First-principles data

CdTe(001) with a MoNi4 overlayer | DFT-r2SCAN | interface energy: 1.01 J/m²
Ge(110) with a TiPdGe overlayer | DFT-r2SCAN | interface energy: 0.94 J/m²